Calculated properties

BaIrO3 in Pm-3m was studied in r2SCAN (remark: in its own antiferromagnetic order), where its net magnetic moment equals 0.00 μB/formula unit. TlLaTe4 in P4/nbm was studied in r2SCAN+rVV10, where its total spin moment equals 0.00 μB per formula unit. NaInO2 in R-3m was studied in PBE, where its total magnetic moment equals 0.00 μB/formula unit. LiGdTe2 in P3m1 was studied in r2SCAN (remark: the magnetic order is undecided), where its net magnetisation per formula unit equals 7.0 μB. Ca2Zr3O8 in C2/m was studied in r2SCAN, where its magnetic moment equals 0.00 μB per formula unit. Within PBE+U, Ruddlesden–Popper K2NiF4 is found to have a magnetic moment per formula unit of 0.00 μB. TiSTe in P-6m2 was studied in PBEsol, where its magnetic moment equals 0.00 μB per formula unit. Within PBE, BaCa2Bi2 in P-3m1 is found to have a net moment of 0.00 μB/formula unit.